{"formula": "Rb3Mg2H7", "sg": "#139", "xc": "G0W0 with spin-orbit coupling", "theoretical E_gap [eV]": 5.84}
{"formula": "BaMg", "sg": "Pm-3m", "xc": "DFT-PBE", "magnetic moment [μ_B/atom]": 0.00}
{"formula": "CaCd(SeCN)4", "sg": "#2", "xc": "DFT-r2SCAN", "remark": "without LO-TO splitting", "maximum zone-center phonon frequency (no LO-TO splitting) [cm-1]": 2161}
{"formula": "MgSn2O3", "case": "two-dimensional (2D) nanosheet, uniaxially strained by +2% along a shortest lattice vector", "xc": "HSE06@PBE", "theoretical lowest direct band-gap energy E_dir [eV]": 3.229}